| crystal | theory | result |
|---|---|---|
| film of hexagonal WC (10-10) on B2 TlCl (110) | r2SCAN+rVV10 | shortest distance across 2.94 Å; interface dipole 0.17 eV |
| R-3c AlF3(0001) on P3121 AlPO4(0001) | r2SCAN+rVV10 | shortest distance across 1.75 Å |
| film of orthorhombic PtSi (011) on tetragonal SnO2 (101) | r2SCAN+rVV10 | shortest distance across 1.61 Å; interface dipole -0.55 eV |
| Fm-3m ThP(100) on P-4m2 CdZnTe2(001) [zincblende (100)] | r2SCAN+rVV10 | shortest distance across 2.34 Å; interface dipole -1.12 eV |
| film of cubic PdCu3 (100) on ferroelectric orthorhombic HfO2 (100) | r2SCAN+rVV10 | shortest distance across 1.94 Å; interface dipole 0.40 eV |
| film of cubic ZnAl2O4 (111) on hexagonal WSe2 (0001) | r2SCAN+rVV10 | shortest distance across 2.37 Å |
| film of tetragonal Hf3Ge2 (100) on tetragonal NiSi3P4 (100) | r2SCAN+rVV10 | shortest distance across 2.42 Å; interface dipole -1.50 eV |
| film of hexagonal Mg (0001) on hexagonal BeO (10-10), lattice match 3 | r2SCAN+rVV10 | shortest distance across 2.12 Å; interface dipole 0.616 eV |
| film of B2 NdCd (110) on tetragonal PbTiO3 (100) | r2SCAN+rVV10 | shortest distance across 2.37 Å; interface dipole -0.04 eV |
| film of face-centered cubic Pt (111) on cubic Na2Se (111) | r2SCAN+rVV10 | shortest distance across 2.60 Å; interface dipole 3.71 eV |
| film of cubic LaPb3 (110) on cubic antiperovskite Ca3PN (110) | r2SCAN+rVV10 | shortest distance across 2.34 Å; interface dipole 2.27 eV |
| film of rhombohedral BiFeO3 (11-20) on Nowotny–Juza LiZnP (110) | r2SCAN+rVV10 | shortest distance across 1.84 Å |
| Fm-3m TiN(100) on Fdd2 TiP2S6(110) | r2SCAN+rVV10 | shortest distance across 2.50 Å; interface dipole -2.31 eV |
| film of rock-salt NbN (100) on tetragonal Si3Ge (112) [diamond structure (110)] | r2SCAN+rVV10 | shortest distance across 2.61 Å; interface dipole -2.06 eV |
| Pnma NiSi(001) on Fm-3m PbS(110) | r2SCAN+rVV10 | shortest distance across 2.14 Å |
| Im-3m Nb(110) on Cm B4C(010) | r2SCAN+rVV10 | shortest distance across 2.15 Å |